## SrCa3Mn2O8 [P4mm]
r2SCAN+U results
unit cell volume (14 atoms): 165.8 Å³
volume per atom: 11.84 Å³

## CH4AgClN2S [Pbca]
r2SCAN+rVV10 results
volume of the conventional unit cell: 973.6 Å³
number of formula units Z: 8